Compound, Symmetry, Functional, Remark, Total spin moment per formula unit [μB]
ScZr2Zn9, R-3m, DFT (r2SCAN), -, 2.19
LiAc2RuO6, C2/m, DFT (r2SCAN), -, 0.00
scandium zirconium sulfide Sc₂ZrS₄, C2/m, DFT (r2SCAN), -, 0.00
MnCd₂Ag₈CaGe₄Te₈Se₈, C2, r2SCAN+rVV10, the magnetic order is undecided, 5.00